r²SCAN+rVV10 predicts that Al3H7S (space group P3m1, no. 156) has an Al 3p orbital occupancy per atom of 1.7, a H 1s orbital occupancy per atom of 1.2, a band center ε_1s − E_VBM of occupied H states of -2.97 eV, a S 3p orbital occupancy per atom of 4.8 and a band center ε_3p − E_VBM of occupied S states of -1.15 eV. r²SCAN+rVV10 gives HfPdAgAl (space group F-43m, no. 216) an enthalpy of formation of -0.49 eV/atom.